Calculated properties

When LaCuP (I41md) is calculated with r²SCAN+SOC, the unit cell volume is 240.4 Å³, the number of formula units Z is 4 and the volume per atom is 20.03 Å³.
We ran r²SCAN on lutetium scandium carbide (LuScC) (R-3m, No. 166) and found that its unit cell volume (hexagonal axes) is 1374 Å³, its number of atoms in the cell is 72 and its volume per atom is 19.09 Å³.